Calculated properties

monoclinic Ga$_{4}$B$_{2}$N$_{4}$AsP [Cm, #8] | r²SCAN | volume of the unit cell (24 atoms) 285.0 Å³
rhombohedral Pb$_{2}$ZnNiO$_{6}$ [R3, #146] | r²SCAN+U | conventional cell volume (hexagonal axes) 363.9 Å³ | number of atoms in the cell 30
HgZn3S4 [P3m1] | PET-OMAD-S (machine-learned potential) | volume of the conventional unit cell 164.9 Å³ | number of atoms in the cell 8
Sr2SnCl8 [C2/m] | PET-MAD-S 1.6+D3(BJ) (machine-learned potential) | volume of the conventional unit cell (22 atoms) 611.3 Å³
tetragonal Ba$_{4}$BiPO [I4mm, #107] | r²SCAN+rVV10 | unit cell volume 484.0 Å³ | number of atoms in the cell 14
orthorhombic TlCu$_{4}$F$_{7}$ [Immm, #71] | r²SCAN+U | cell volume V (Z = 2) 318.2 Å³ | volume per atom 13.26 Å³
cubic TiMnCo$_{4}$ [F$\bar{4}$3m, #216] | LDA | unit cell volume 269.2 Å³ | number of formula units Z 4
Sn3Si7 [Imm2] | OFR2 | unit cell volume (20 atoms) 474.8 Å³